Simulation summary

Ni2V (Cmcm)
functional: DFT (r2SCAN)
remark: other calculations of this phase find no net moment
total spin moment: 0.65 μB/formula unit

NiHfP (Pnma)
functional: DFT (r2SCAN)
total spin moment: 0.00 μB/formula unit

InPt2Pa (P63/mmc)
functional: DFT (r2SCAN)
total spin moment: 0.00 μB/formula unit

Al2Co3Si (P4/mmm)
functional: DFT (r2SCAN)
total spin moment: 1.4 μB/formula unit